Simulation summary

Au2 Ge1 La2 Pd4 [I4/mmm, tetragonal] by DFT-r2SCAN => Vzz(La) -1.75 ×10²¹ V/m², asymmetry parameter η of the La EFG tensor 0.00, size of the La NMR quadrupolar coupling CQ 8.73 MHz, max. NQR freq. (La) 1.87 MHz, Vzz(Pd) -7.68 ×10²¹ V/m², asymmetry parameter η of the Pd EFG tensor 0.01
Cu3Au-type Ni3Sn by DFT-r2SCAN => Vzz(Ni) -3.99 ×10²¹ V/m², asymmetry parameter η of the Ni EFG tensor 0.00, size of the Ni NMR quadrupolar coupling CQ 15.6 MHz, max. NQR freq. (Ni) 7.82 MHz, Vzz(Sn) 0.00 ×10²¹ V/m²
Mn3 O7 Zn1 [R-3, rhombohedral] by r2SCAN+U => 298 K rms displacement ⟨u_c²⟩^(1/2) of zinc atoms 0.079 Å, rms vibrational amplitude of zinc in a direction perpendicular to c at 298 K 0.079 Å, 298 K rms displacement ⟨u_c²⟩^(1/2) of manganese atoms 0.080 Å, rms vibrational amplitude of manganese in a direction perpendicular to c at 298 K 0.054 Å, 298 K rms displacement ⟨u_c²⟩^(1/2) of oxygen atoms 0.085 Å, rms vibrational amplitude of oxygen in a direction perpendicular to c at 298 K 0.070 Å
ZnAu2F8 [P21/c], O on F's site, site 4e at 0.07 0.1 0.19, in the growth that favours it most by r2SCAN with HSE06 band edges => E_f(q = 0, EF = E_VBM) 2.02 eV, E_f(q = -1, EF = E_VBM) 5.17 eV
RbPbCrCl6 [P312] by r2SCAN + spin-orbit coupling => m_orb(Cr) for M ∥ [210] -0.022 Bohr magnetons
C23H27N3O3S [P1] by DFT-HSE06 => theoretical lowest direct bandgap 2.06 eV, theoretical band gap with SOC 2.06 eV
Fr2(HF2)F2 [P4/mmm] by r2SCAN + spin-orbit coupling => magnetocrystalline anisotropy K 0.014 MJ/m³, magneto-crystalline anisotropy energy E_MCA 0.0068 meV per magnetic atom
RbIrCl6 [R-3m] by DFT-HSE06 => theoretical energy band gap 1.14 eV
Au3 Li1 Y4 [P4/mmm, tetragonal] by DFT-PBEsol => cell volume per atom 22.9 Å^3/atom
Zn(IO3)2·H2O [P21/c, monoclinic] by r2SCAN0 => net magnetic moment μ 0.00 μB/atom
Mg2MnTaO6 [P1] by r2SCAN+U and HSE06 (remark: signs depend on the cell's orientation) => piezoelectric stress coefficient e11 0.00 C/m2, piezoelectric stress coefficient e12 0.06 C/m2, piezoelectric stress coefficient e13 -0.17 C/m2, piezoelectric stress coefficient e14 0.28 C/m2, piezoelectric stress coefficient e15 -0.14 C/m2, piezoelectric stress coefficient e16 -0.17 C/m2
Te3 Zr2 [R-3, rhombohedral] by DFT-r2SCAN => volumetric mass density 6.50 g cm⁻³, formation energy with respect to competing phases 8 meV per atom, cohesive energy (E_coh) 4.71 eV/atom, electronic density of states at the Fermi level N(EF) 0.45 per eV per atom